DFT results

r2SCAN meta-GGA run on Ag3In (space group P63/mmc) finished: cell volume V (8 atoms) = 146.7 Å³
DFT (PBEsol) run on ordered In0.75Ga0.25As0.5Sb0.5 (space group No. 12) finished: cell volume V (16 atoms) = 382.4 Å³, volume per atom = 23.90 Å³